Simulation summary

At the PBEsol, harmonic level, Tl2MnSnTe4 (I-42m) shows a lowest non-acoustic phonon frequency at Γ using the PBEsol functional (negative values denote imaginary modes) of 26 1/cm, a highest zone-centre vibrational frequency in PBEsol neglecting LO–TO splitting of 195 1/cm, a minimum phonon wavenumber over wave vectors that double the unit cell (DFT-PBEsol, negative when imaginary) of 19 1/cm, a PBEsol minimum phonon frequency ω_min (negative if imaginary, otherwise set to 0) of 0 1/cm, an upper edge of the PBEsol phonon spectrum of 197 1/cm and a mean vibrational frequency calculated with the PBEsol functional of 85 1/cm.